AlBN2 (Cm) by PBEsol => cell volume V (Z = 4) 138.3 Å³, volume per atom 8.642 Å³
Hf2Ti2Hg2AlGa (Pmm2) by SevenNet-0 (machine-learned potential) => cell volume V (16 atoms) 294.1 Å³, volume per atom 18.38 Å³
Au2K2SeS3 (Amm2, no. 38) by r2SCAN => cell volume V 410.0 Å³, number of formula units Z 2
Na2H2S3O10F2 (P21212, no. 18) by r2SCAN+rVV10 => cell volume V 508.1 Å³, number of atoms in the cell 38
RbGa3F8 (P2/m) by r2SCAN+rVV10 => cell volume V 230.5 Å³, number of formula units Z 1
chalcopyrite CdGeAs2 (I-42d) by PBEsol => cell volume V (Z = 4) 401.0 Å³
intermetallic PdPtNi3 (Pm, no. 6) by r2SCAN => cell volume V 126.7 Å³, number of atoms in the cell 10, volume per atom 12.67 Å³
Zr3N4 (Fd-3m) by r2SCAN => cell volume V (56 atoms) 763.1 Å³, volume per atom 13.63 Å³
baddeleyite (zirconium(IV) oxide) by PBEsol => cell volume V 139.8 Å³, number of formula units Z 4
Y2In5N7 (R-3m) by PBEsol => cell volume V (hexagonal axes, 42 atoms) 548.1 Å³
magnesium beryllium hydride (MgBe2H6) (C2/c, no. 15) by r2SCAN => cell volume V 311.8 Å³, number of atoms in the cell 36, volume per atom 8.660 Å³
Ti6Pb5GeO18 (P4mm, no. 99) by r2SCAN+rVV10 => cell volume V (Z = 1) 383.7 Å³
cobalt rhenium nitride (Co2ReN3) (P4/mmm, no. 123) by r2SCAN => cell volume V (6 atoms) 58.92 Å³
sodium nickel hydride (NaNi4H8) (I-4m2, no. 119) by r2SCAN => cell volume V 212.7 Å³, number of formula units Z 2
tantalum tungsten zirconium carbide (TaWZr2C4) (Pmm2, no. 25) by r2SCAN-L => cell volume V (Z = 1) 98.01 Å³
LiAlTi2V2O8 (C2221) by r2SCAN+U => cell volume V 577.4 Å³, number of formula units Z 4, volume per atom 10.31 Å³
tin silicide (SnSi3) (Cm, no. 8) by HISS => cell volume V 368.2 Å³, number of formula units Z 4, volume per atom 23.01 Å³
ordered Cd0.6Zn0.4S0.6Se0.4 (R3m, no. 160) by r2SCAN => cell volume V (hexagonal axes, 30 atoms) 728.8 Å³
intermetallic ZrW2 (P63/mmc, no. 194) by r2SCAN => cell volume V 222.4 Å³, number of atoms in the cell 12
copper nickel oxide (Cu4NiO5) (Imm2, no. 44) by r2SCAN => cell volume V (20 atoms) 197.2 Å³
intermetallic Au3Zn8 (C2/m, no. 12) by HISS => cell volume V (Z = 2) 330.9 Å³
Sc4BSb2 (I4/mmm, no. 139) by PBEsol => cell volume V (Z = 2) 296.1 Å³
RbNaS3 (Cmc21) by MACE-MPA-0+D3(BJ) (machine-learned potential) => cell volume V (Z = 4) 538.6 Å³, volume per atom 26.93 Å³
Zr4Hf4CN (C2/m, no. 12) by PET-OMat-S (machine-learned potential) => cell volume V 378.8 Å³, number of formula units Z 2, volume per atom 18.94 Å³
magnesium zinc oxide (MgZnO2) (R3m, no. 160) by PET-MAD-S 1.6 (machine-learned potential) => cell volume V (hexagonal axes) 141.7 Å³, number of formula units Z 3
Zr6CAs (R-3) by PBEsol => cell volume V (hexagonal axes) 467.9 Å³, number of formula units Z 3
hafnium silver nitride (Hf2AgN) (P63/mmc, no. 194) by r2SCAN => cell volume V (8 atoms) 128.5 Å³
intermetallic HfZrMoAu (P4mm, no. 99) by SevenNet-0 (machine-learned potential) (remark: doubtful: it relaxed to a cell whose proportions differ from the given one's by over 8%) => cell volume V (Z = 1) 78.12 Å³
intermetallic Ta4Mo3 (R-3m, no. 166) by r2SCAN => cell volume V (hexagonal axes) 353.6 Å³, number of atoms in the cell 21
titanium phosphide (Ti2P) (P-62m, no. 189) by r2SCAN => cell volume V 132.2 Å³, number of atoms in the cell 9
lithium fluorosulfate (C2/m, no. 12) by r2SCAN+rVV10 => cell volume V (24 atoms) 292.3 Å³
YCuW2O8 (P2/c) by HSEsol => cell volume V 287.8 Å³, number of formula units Z 2